Calculated properties

Q: What does PET-OMat-S (machine-learned potential) give for CoNi2RuSi8 (space group P4/mmm)?
A: The cell volume V (12 atoms) is 163.8 Å³.